DFT results

Al<sub>4</sub>AsP<sub>3</sub> (P3m1)
functional: PET-OMAD-S (machine-learned potential)
volume of the conventional unit cell: 168.4 Å³
number of formula units Z: 1

MoCoNi<sub>2</sub> (F-43m)
functional: EAM (force field)
volume of the conventional unit cell (Z = 4): 200.4 Å³
volume per atom: 12.53 Å³

SrLaAuO<sub>4</sub> (I4mm)
functional: HSE
volume of the conventional unit cell: 217.6 Å³
number of formula units Z: 2

dimercury difluoride (I4/mmm)
functional: rev-vdW-DF2
volume of the conventional unit cell: 151.0 Å³
number of atoms in the cell: 8

Ti<sub>3</sub>S<sub>2</sub>Se<sub>4</sub> (P-3m1)
functional: rVV10
volume of the conventional unit cell: 192.7 Å³
number of atoms in the cell: 9
volume per atom: 21.41 Å³

Mg2RuInGa2 (C2/m)
functional: SevenNet-0 (machine-learned potential)
volume of the conventional unit cell (12 atoms): 225.5 Å³
volume per atom: 18.79 Å³

CsIrS2 (R3m, #160)
functional: GGA-PBEsol
volume of the conventional unit cell (hexagonal axes): 261.0 Å³
number of formula units Z: 3
volume per atom: 21.75 Å³

ZrTi<sub>3</sub>O<sub>8</sub> (P2/m)
functional: GFN1-xTB (tight binding)
volume of the conventional unit cell: 118.7 Å³
number of formula units Z: 1

HgPSe3 (C2/m)
functional: PET-MAD-S 1.6+D3(BJ) (machine-learned potential)
volume of the conventional unit cell: 506.0 Å³
number of atoms in the cell: 20

La<sub>2</sub>CuAl<sub>3</sub> (P3m1)
functional: HSE
volume of the conventional unit cell: 144.0 Å³
number of atoms in the cell: 6

Zr<sub>4</sub>In<sub>2</sub>CO (P-3m1)
functional: r²SCAN
volume of the conventional unit cell (8 atoms): 143.0 Å³

Yb<sub>5</sub>Si<sub>3</sub>C (P6<sub>3</sub>/mcm)
functional: r²SCAN
volume of the conventional unit cell: 385.6 Å³
number of atoms in the cell: 18

IrPtSnSiSb (P21)
functional: r²SCAN+rVV10
volume of the conventional unit cell (80 atoms): 1542 Å³

SiC (R3m)
functional: GFN1-xTB (tight binding)
volume of the conventional unit cell (hexagonal axes): 275.3 Å³
number of atoms in the cell: 24

calcium thioaluminate (I422)
functional: HISS
volume of the conventional unit cell (Z = 2): 306.2 Å³

Ca<sub>2</sub>SnTe<sub>3</sub> (P-3m1)
functional: PET-OMat-S (machine-learned potential)
volume of the conventional unit cell: 198.8 Å³
number of formula units Z: 1

HfVNb<sub>2</sub>N<sub>2</sub> (Amm2)
functional: MACE-MPA-0 (machine-learned potential)
volume of the conventional unit cell (12 atoms): 160.9 Å³
volume per atom: 13.41 Å³

NaCaAu2P2 (P-3m1)
functional: r²SCAN
volume of the conventional unit cell (6 atoms): 126.0 Å³
volume per atom: 21.00 Å³

bcc metallic silver
functional: GGA-PBEsol
volume of the conventional unit cell: 34.18 Å³
number of atoms in the cell: 2

B2 MgY
functional: HSE
volume of the conventional unit cell: 55.61 Å³
number of atoms in the cell: 2

Mg<sub>2</sub>NbPd<sub>2</sub>Au (I4/mmm)
functional: PET-OMat-S (machine-learned potential)
volume of the conventional unit cell (24 atoms): 399.6 Å³

PdTcF<sub>6</sub> (P4<sub>2</sub>nm)
functional: HSE
volume of the conventional unit cell (16 atoms): 234.6 Å³

TiTa<sub>3</sub>Cr<sub>8</sub> (P3m1)
functional: r²SCAN
volume of the conventional unit cell: 162.8 Å³
number of formula units Z: 1
volume per atom: 13.57 Å³

AuSb2 (Pa-3)
functional: r²SCAN+rVV10
volume of the conventional unit cell (12 atoms): 300.7 Å³
volume per atom: 25.06 Å³